First-principles data

Crystal; Symmetry; Case; Theory; Result
orthorhombic Ho2S3; Pnma, no. 62; at 300 K; r2SCAN; "κ_L along a 2.9 W/(m K); κ_L along b 4.5 W/(m K); LTC along the c-axis 3.0 W/(m K)"
monoclinic Sr6SeS5; C2/m, no. 12; point defect F_Se; DD-RSH-CAM; "(+1/0) thermodynamic transition level above the valence band edge 3.77 eV; (+1/0) thermodynamic transition level below the conduction band edge 0.38 eV"
orthorhombic TaNi2B4; Immm, no. 71; -; r2SCAN; "Im ε_inter at ħω = 0.5 eV 27; Im ε_inter at ħω = 0.75 eV 22; Im ε_inter at ħω = 1 eV 22; Im ε_inter at ħω = 1.25 eV 23; Im ε_inter at ħω = 1.5 eV 25; Im ε_inter at ħω = 2 eV 21"
monoclinic K2WCl6; C2/m, no. 12; -; r2SCAN+U+rVV10; mean W spin magnetic moment including the spin polarization it induces 2 μB
orthorhombic Ca3Au4Ge4; Immm, no. 71; -; r2SCAN; "Ge–Ge nearest-neighbor distance 2.43 Å; shortest Au–Ge distance 2.50 Å; shortest Ca–Au distance 3.21 Å; shortest Ca–Ge distance 3.25 Å"
AlAs; -; interstitial Sn (Sn_i) diffusion, q = +2; RPA+ on r2SCAN's orbitals; three-dimensional diffusion barrier 1.00 eV
monoclinic Ba2InGe2; C2/m, no. 12; -; r2SCAN; "5d-projected local density of states at the Fermi level per eV per barium atom 0.53; 5s-projected local density of states at the Fermi level per eV per indium atom 0.053; 5p-projected local density of states at the Fermi level per eV per indium atom 0.40; 4s-projected local density of states at the Fermi level per eV per germanium atom 0.024; 4p-projected local density of states at the Fermi level per eV per germanium atom 0.41"
tetragonal La2Ni2In; P4/mbm, no. 127; -; r2SCAN; high-energy cut-off of the phonon spectrum 18 meV
orthorhombic TaPt2Ni; Pmmn, no. 59; (100) facet, 6.6 Å film; PET-OMat-S (machine-learned potential); surface energy γ 2.05 J/m^2
orthorhombic As2Te5; Fdd2, no. 43; -; HSE06; calculated minimum direct band gap 1.52 eV
rhombohedral NaRuO3; R-3, no. 148; -; r2SCAN; "distance to the convex hull 0.0 meV/atom; energy of cohesion 4.59 eV/atom; crystal density 4.66 g/cm³"
MgGa2TeS6; C2/c; -; r2SCAN; "3p orbital population per S atom (occupied states) 4.7; centroid of the occupied S 3p PDOS (E_VBM = 0) -2.42 eV"